First-principles data

Calculations on interstitial Li in Sn(SO3)2 (P21/c) (in the growth that favours it most) with r2SCAN with HSE06 band edges yield a formation energy with Fermi level at valence band top (charge +1) of -0.98 eV.